According to r²SCAN, monoclinic BaPd2S4 (barium palladium sulfide) (P21/m) has a Frohlich binding (hole) of 24 meV and a Frohlich binding (electron) of 20 meV.